Computed values

crystal  symmetry  case  functional  result
PbCdBr2I2  C2/m, No. 12  [010], [001] shear strain component = +2.25%  r²SCAN+D3(BJ)  wavenumber of the lowest-lying optical phonon at the Brillouin zone centre (negative if imaginary) 32.85 cm^-1
C54 titanium disilicide  Fddd, No. 70  biaxial ε∥ = -1.2%, (001) plane  r2SCAN  wavenumber of the lowest-lying optical phonon at the Brillouin zone centre (negative if imaginary) 200.5 cm^-1
Ga2AlAs3  I-4m2, No. 119  biaxial ε∥ = -2.4%, (001) plane  GFN1-xTB (tight binding)  wavenumber of the lowest-lying optical phonon at the Brillouin zone centre (negative if imaginary) 54.43 cm^-1
Ga3AlP3As  R3m, No. 160  -  PBEsol  wavenumber of the lowest-lying optical phonon at the Brillouin zone centre (negative if imaginary) 61.68 cm^-1; isotropic average of the lattice thermal conductivity tensor at room temperature 46.45 W/(m·K); κL (⊥ c, 300 K) 50.29 W/(m·K); lattice thermal conductivity parallel to c (300 K) 38.76 W/(m·K); average κL at room temperature (isotopically pure) 48.16 W/(m·K)